First-principles data

Formula  Symmetry  Functional  Result
RuCuAl4  P4/mmm  MACE-MPA-0 (machine-learned potential)  volume of the unit cell 99.58 Å³; number of formula units Z 1
Ta2Mo2CN3  P3m1  DFT-PBEsol  unit cell volume (8 atoms) 82.93 Å³; volume per atom 10.37 Å³